| Crystal | Method | Remark | Cahill-Pohl minimum thermal conductivity at 300 K [W/(m K)] | Cahill-Pohl minimum thermal conductivity at high temperature [W/(m K)] | Longitudinal speed of sound [km/s] | Transverse speed of sound [km/s] |
|---|---|---|---|---|---|---|
| amorphous Sb-S-Ge (37 at.% S and 5 at.% Ge, balance Sb) | r2SCAN+rVV10 | a learned potential made the glass; its conductivities tend to be high | 0.31 | 0.32 | 2.58 | 1.42 |